Calculated properties

Calculations on C8H10CdClN5O2S2 (P21) with HSE06 yield a theoretical E_g of 3.27 eV.